DFT results

Q: What does r2SCAN+rVV10 give for rhombohedral Ca5Au2Te2 (R-3m, No. 166)?
A: The net spin moment is 0.1 Bohr magnetons per atom.

Q: What does r2SCAN+rVV10 give for orthorhombic FeTa4Te4 (Ibam, No. 72)?
A: The net spin moment is 0.0 Bohr magnetons per atom.

Q: What does DFT-PBE give for monoclinic Co2MnO5 (C2/c, No. 15)?
A: The net spin moment is 0.0 Bohr magnetons per atom.

Task: estimate the DFT (r2SCAN) result for orthorhombic Hf2Zr3Ir3N (Cmcm, No. 63).
Answer: net spin moment 0.0 Bohr magnetons per atom

Task: estimate the DFT (r2SCAN) result for monoclinic TlPb2Br4Cl3 (C2/m, No. 12).
Answer: net spin moment 0.0 Bohr magnetons per atom

Task: estimate the DFT-PBEsol result for a (100)-oriented C38-type MnAlGe surface (3.8 Å thin film).
Answer: net spin moment 1.0 Bohr magnetons per atom

Q: What does DFT (r2SCAN) give for NaLaTiO4 (Ama2)?
A: The net spin moment is 0.0 Bohr magnetons per atom.

Task: estimate the DFT (r2SCAN) result for tetragonal PbMoO4 (I41/amd, No. 141).
Answer: net spin moment 0.0 Bohr magnetons per atom